When a (001) slab of Ir₂Zn₂B [No. 63] (Ir₂ZnB-terminated, with Zn beneath) is calculated with r²SCAN, the work function is 4.8 eV. We ran PET-OMat-S (machine-learned potential) on Ta3Nb4 [I4/mmm] (+1.5% biaxial strain in the (110) plane, other dimensions held) and found that its lowest optical phonon at the zone centre (negative if imaginary) is 22.70 cm⁻¹. When Ag₂MnSiS₄ [No. 121] is calculated with r²SCAN, the elastic Debye temperature is 247.4 K. When Ba3CuGa2 [C2/c] is calculated with GGA-PBEsol, the mean energy of a set of vacancies is 1.11 eV. When NiPtGeO₆ [No. 163] (300 K) is calculated with r²SCAN+U, the cubic forces at classical thermal displacements percent of harmonic is 13, the four phonon percent of heat carrying phonons scattering is 3 and the tunnelling percent of conductivity is 2. When NbSn₂ [No. 70] is calculated with r²SCAN, the colour CIELAB (L*) is 76, the colour CIELAB (a*) is 1, the colour CIELAB (b*) is 2 and the colour CIELAB (C*) is 2. We ran r²SCAN on Na3POS3 [Cmc21] (remark: signs depend on the cell's orientation) and found that its ions' part of the Pockels coefficient (r51) is -0.52 pm/V, its ions' part of the Pockels coefficient (r42) is -0.97 pm/V, its ions' part of the Pockels coefficient (r13) is 0.07 pm/V, its ions' part of the Pockels coefficient (r23) is 0.11 pm/V and its ions' part of the Pockels coefficient (r33) is -0.08 pm/V. When Ba₃Bi₂RuO₉ [No. 2] is calculated with r²SCAN shifted to the HSE06 gap, the refractive index at 589 nm (at 7° from a) is 2.85, the refractive index at 589 nm (nearly perpendicular to the ab plane) is 2.95 and the refractive index at 589 nm (at 8° from b) is 3.12. We ran r²SCAN on Zr2TiZnN [P4/mmm] and found that its elastic constant (C11) is 293 GPa, its elastic constant (C12) is 64.2 GPa, its elastic constant (C13) is 86.3 GPa, its elastic constant (C33) is 326 GPa, its elastic constant (C44) is 78.4 GPa and its elastic constant (C66) is 55.3 GPa. When Rb₂NiBr₆ [No. 225] is calculated with r²SCAN+U+rVV10, the colour CIELAB (L*) is 43, the colour CIELAB (a*) is -16, the colour CIELAB (b*) is -11 and the colour CIELAB (C*) is 20. We ran r²SCAN+U on NiPd2O3 [P42/mmc] and found that its density is 7.39 g/cm³ and its states at Fermi level is 0.265 per eV per atom. When AlYZn₂ [No. 225] is calculated with PET-OMAD-S (machine-learned potential), the longitudinal speed of sound in a polycrystal is 4.390 km/s, the transverse speed of sound in a polycrystal is 2.166 km/s and the elastic Debye temperature is 277.4 K. When AgAu₃ [No. 139] is calculated with r²SCAN, the mean Bader charge (Ag) is 0.30 e and the mean Bader charge (Au) is -0.10 e. When the tetragonal AgGaS₂ (110)/tetragonal MgSiAs₂ (110) interface is calculated with r²SCAN+rVV10, the work of separation is 1.51 J/m², the shortest distance across is 2.20 Å and the interface dipole is 0.29 eV. We ran HSE on Zn2Sn2Sb3As [C2] and found that its calculated band gap is 0.5 eV. We ran HSE06 + spin-orbit coupling on BiSiSe₃ [No. 148] and found that its undoped Seebeck coefficient (600 K) is -198 μV/K and its undoped Seebeck coefficient (900 K) is -87 μV/K. We ran r²SCAN on MoO₃ [No. 191] and found that its electron density of states mass is 0.70 m_e, its effective density of conduction states at 300 K is 1.5e+19 per cm³, its distance to the next conduction band is 0.06 eV, its hole mass is 2.0 m_e, its hole density of states mass is 6.3 m_e and its effective density of valence states at 300 K is 4e+20 per cm³. We ran r²SCAN on MgHfIn [No. 194] and found that its volume is 21 Å³/atom. When RbRe2O2F9 [P2/c] is calculated with r²SCAN+rVV10, the energy above hull is 0.0 meV/atom, the cohesive energy is 4.68 eV/atom, the density is 5.47 g/cm³ and the formation energy with spin-orbit coupling is -2.490 eV/atom. When KSnP [No. 186] is calculated with r²SCAN, the formation energy is -0.4 eV/atom. When valence-band holes in Sn₄GeSe₅ [No. 79] is calculated with r²SCAN + spin-orbit coupling (remark: The undoped crystal's own electrons and holes change the coefficient by 10 μV/K or more up to 10¹⁹ per cm³ at 600 K and up to 10²⁰ at 900 K, and the second set's often at heavier doping and lower temperature too. Those values hang on the gap, and on giving electrons and holes the same relaxation time. r2SCAN usually makes a gap too narrow. HSE06 gives these bands a gap of 0.34 eV), the highest power factor over relaxation time (300 K) is 24 ×10¹⁰ W/(m K² s), the highest power factor over relaxation time (600 K) is 68 ×10¹⁰ W/(m K² s) and the highest power factor over relaxation time (900 K) is 110 ×10¹⁰ W/(m K² s). When amorphous Sn42Ga38Zn20 oxide is calculated with r²SCAN+rVV10 (remark: a learned potential made the glass), the electronic dielectric constant is 4.04 and the static dielectric constant is 13.8. When Fe₂SnGe [No. 123] is calculated with HSE, the calculated band gap is 0.0 eV. We ran r²SCAN on CaTcIrSi₂ [No. 119] and found that its permittivity at 633 nm (ε1) is 0.82 and its permittivity at 633 nm (ε2) is 16. When Rb3KBi2O5 [Cm] is calculated with r²SCAN, the electrons per atom (filled shells, Rb 4p) is 6.0, the band centre from the valence band top (filled shells, Rb 4p) is -9.87 eV, the electrons per atom (filled shells, K 3p) is 6.0, the band centre from the valence band top (filled shells, K 3p) is -12.36 eV, the electrons per atom (filled shells, Bi 6s) is 1.4 and the band centre from the valence band top (filled shells, Bi 6s) is -8.17 eV. We ran r²SCAN + spin-orbit coupling on C₁₆H₁₂N₂ [No. 14] and found that its valence spin splitting is 0.00 meV, its valence spin splitting coefficient α is 0.00 eV Å, its conduction spin splitting is 0.00 meV and its conduction spin splitting coefficient α is 0.00 eV Å. We ran r²SCAN on CuAg₂Al₃O₆ [No. 12] and found that its volume is 11 Å³/atom. We ran MACE-MPA-0 (machine-learned potential) on Ag₂PS₃ [No. 44] (same cell size and shape as Ag₂AsS₃) (remark: without LO-TO splitting) and found that its highest zone-center phonon frequency is 419 cm-1. We ran r²SCAN on ThMoB4 [Cmmm] and found that its Curie Weiss temperature is 88 K. We ran rVV10 on Ga₂Te₅ [No. 15] and found that its formation energy is -0.2 eV/atom. We ran GGA-PBEsol on PtAu2Zn3 [P4/mmm] and found that its volume is 15 Å³/atom. When KScH₂As₂O₈ [No. 15] is calculated with r²SCAN, the energy above hull is 0.0 meV/atom, the cohesive energy is 4.63 eV/atom and the density is 3.13 g/cm³.